Ti₄NiAl₅ (P4/mmm, #123); MS1; DOS near E_F (about ±0.2 eV): 0.633 states/eV per atom
orthorhombic LaCu₆; DFT-r2SCAN; Bader partial charge averaged over La sites: 1.46 e; Bader partial charge averaged over Cu sites: -0.24 e
Rb2LiGa3F12 (R-3m); DFT-HSE06; computed direct band gap: 7.99 eV; computed E_g (with SOC): 7.86 eV
stannite CuZn₂InS₄ (I4̄2m, #121), magnesium atom occupying a copper lattice site (Mg_Cu); r²SCAN with HSE06 band edges; charge-state transition level (0/+) referenced to the VBM: 2.02 eV; charge-state transition level (0/+) under the CBM: 0.03 eV
monoclinic LuNbO₄ (010)/scheelite CaWO₄ (112) interface; r²SCAN+rVV10 with HSE06 band edges; valence-band edge of LuNbO₄ above that of CaWO₄: -0.05 eV; conduction-band edge of LuNbO₄ above that of CaWO₄: -0.43 eV
beta-Si3N4 (P63/m), Ge on Si's site next to Mg on Si's site; PBE0 (remark: Ge_Si–Mg_Si(-2) is lower with its parts further apart); pairing energy (Ge_Si[0] + Mg_Si[2-] -> (Ge_Si–Mg_Si)[2-], > 0 is attractive): -0.11 eV
C₁₃H₁₀BrNO (P2₁, #4); DFT-HSE06; computed band-gap energy: 3.1 eV
PtPd₂NiGe₄ (Pm, #6), +3% uniaxial strain along [001]; WC; atomic volume: 16 Å³ per atom
C₂₄H₂₀CuN₁₄O₆ (P1̄, #2); r²SCAN+rVV10 shifted to the HSE06 gap; refractive index at 50° from [001] at a wavelength of 589 nm: 1.50; real part of the refractive index at 589 nm with the electric field 37° off the b axis: 1.91; refractive index at 589 nm in a direction 32° from the a axis: 2.07
BiCr2WO8 (Cmmm); r²SCAN+U; net magnetic moment μ: 0.0 μB/atom
P-4m2 InGaAs2(112) [zincblende (110)] on F-43m BAs(110); r²SCAN+rVV10 with HSE06 band edges; valence-band edge of InGaAs₂ above that of BAs: 0.17 eV; conduction-band edge of InGaAs₂ above that of BAs: -1.03 eV
NbCo₃Zn₂ (P4/mmm, #123); PET-OMat-S (machine-learned potential); frequency of the lowest Γ-point optical mode (negative values denote imaginary frequencies): 111.0 1/cm
BaSrTi₂O₆ (Pmm2, #25), 2 + 2 superlattice; DFT-PBEsol; average distance from Sr to its 12 nearest neighbors: 2.769 Å
I4/mcm Nb5Si3(110) on P212121 ZnO2H2(001), fit 2; r²SCAN+rVV10; shortest interatomic distance across the interface: 2.15 Å; dipole potential step across the interface: 0.179 eV
BaTeS₃ (Pna2₁, #33); r²SCAN+rVV10; electron occupation of the 5p subshell per barium atom: 6.0; centroid of the occupied Ba 5p PDOS (E_VBM = 0): -12.34 eV; electron occupation of the 5s subshell per tellurium atom: 1.8; centroid of the occupied Te 5s PDOS (E_VBM = 0): -11.84 eV; electron occupation of the 5p subshell per tellurium atom: 3.1; electron occupation of the 3p subshell per sulfur atom: 4.9
CaF2 (Pnma), at 300 K; DFT-r2SCAN; a-axis lattice thermal conductivity: 2.9 W m-1 K-1; LTC along the b-axis: 2.9 W m-1 K-1; κ_L,c: 2.7 W m-1 K-1; vs observed: CaF2 (Fm-3m): thermal conductivity = 9.7 W/(m K); CaF2 (cubic, Fm-3m): thermal conductivity = 10 W/(m K)
LaMg₂SnSi (I4mm, #107); DFT-r2SCAN (remark: metallic, and in good metals electrons carry most of the heat); Pugh ratio (K/G): 1.90; speed of sound (longitudinal): 4.72 km/s; transverse sound velocity: 2.63 km/s; v_m: 2.93 km/s; θ_Debye: 301 K; minimum lattice thermal conductivity: 0.66 W m-1 K-1
Sr2Rh3PdGe4 (P-4m2), neutral Rh vacancy (5-fold site), 30-atom cell, from the pure elements; DFT-PBEsol; formation energy: 1.4 eV
Y₂NiRh (Fm3̄m, #225); DFT-PBEsol; calculated density: 7.41 g/cc; decomposition energy (negative if stable): 37 meV/atom; DOS at the Fermi level: 0.54 per eV per atom
TaCoIrCu (F4̄3m, #216), 193Ir Mössbauer parameters; DFT-r2SCAN; isomer shift (IS) at the Ir site relative to Ir metal: 1.28 mm/s
10H-SiC (P3m1, #156), (112̄0)-oriented surface; DFT-r2SCAN; specific surface energy: 3.1 J m⁻²; vs observed: SiC (phase not stated): mean surface energy = 2.8 J/m² (ceramic)
Ba₂Sr₃As₄ (P2₁/c, #14), carbon atom occupying an arsenic lattice site (C_As), site 4e at 0.0 0.11 0.61; DFT-HSE06; charge-state transition level (0/+) referenced to the VBM: 0.63 eV; charge-state transition level (0/+) under the CBM: 0.66 eV; charge-state transition level (-/0) referenced to the VBM: 1.03 eV; charge-state transition level (-/0) under the CBM: 0.26 eV
La₂PtSe (R3̄m, #166); PET-OMAD-S (machine-learned potential); atomic volume: 27 Å³ per atom
Ti3RuRh2 (P4/mmm); DFT-r2SCAN; real permittivity ε′ at 633 nm: 8.8; dielectric loss factor ε″ at 633 nm wavelength: 19
ScPd₂Si (Cmcm, #63); DFT-r2SCAN; imaginary part of the interband dielectric function at 0.5 eV: 25; imaginary part of the interband dielectric function at 0.75 eV: 31; imaginary part of the interband dielectric function at 1 eV: 28; imaginary part of the interband dielectric function at 1.25 eV: 22; imaginary part of the interband dielectric function at 1.5 eV: 23; imaginary part of the interband dielectric function at 2 eV: 18
zinc-blende GaP, hydrogen–nitrogen defect pair (Hᵢ–N_P); DFT-HSE06; pairing energy (E_F at the VBM, > 0 is attractive): 1.14 eV; pairing energy (E_F at midgap, > 0 is attractive): 1.14 eV; pairing energy (E_F at the CBM, > 0 is attractive): 0.55 eV; pairing energy (neutral defects, > 0 is attractive): 1.42 eV
LaMg₂Cu₂Ge₂ (R3̄m, #166); DFT-r2SCAN; ΔE_f: -0.5 eV/atom
BaLaAgTe₂S (Cmcm, #63); r²SCAN+rVV10; energy above the convex hull: 20 meV/atom; atomisation energy per atom: 4.65 eV/atom; calculated density: 6.03 g/cc; formation energy per atom including spin-orbit coupling: -1.691 eV/atom
TaV3C2 (Imma); DFT-r2SCAN; ρ × λ (worst axis): 12.6 ×10⁻¹⁶ Ω m²
V₃NiIr₂ (Cmmm, #65); DFT-r2SCAN; modulus of rigidity (G): 115 GPa; Young modulus: 300 GPa; Poisson's ratio σ: 0.30; calculated density: 12.7 g/cc; bulk modulus −V(∂P/∂V): 252 GPa; Ranganathan–Ostoja-Starzewski anisotropy index: 1.1
C₂H₃KN₈O₂ (P1̄, #2), p-type conduction; r²SCAN + SOC (remark: The holes are so heavy that they may hop rather than move in bands, which the calculation assumes); Seebeck coefficient at 900 K and a carrier concentration of 1e+18 cm⁻³: 766 uV/K; Seebeck coefficient at 900 K and a carrier concentration of 1e+19 cm⁻³: 568 uV/K; Seebeck coefficient at 900 K and a carrier concentration of 1e+20 cm⁻³: 369 uV/K; Seebeck coefficient at 900 K and a carrier concentration of 1e+21 cm⁻³: 166 uV/K
Ba₂WO₅ (Pnma, #62); DFT-r2SCAN; electron effective mass: 1.60 m_e